Compound; Case; Functional; Remark; Result
amorphous Si4N2O5; Ta_Si; HSE06; "this method missed its lab check in oxides; a learned potential made the glass; HSE06 spreads holes too much in silica"; "standard deviation of the site distribution of vertical levels for the +1 to 0 transition, referenced to the valence band top 0.35 eV; standard deviation of the site distribution of vertical levels for the 0 to +1 transition, referenced to the valence band top 0.32 eV; standard deviation of the site distribution of vertical levels for the -1 to 0 transition, referenced to the valence band top 0.92 eV"
amorphous MgAl2O4; interstitial O; HSE06; "this method missed its lab check; a learned potential made the glass; only 3 of 6 sites gave a value"; standard deviation of the site distribution of vertical levels for the -2 to -1 transition, referenced to the valence band top 0.07 eV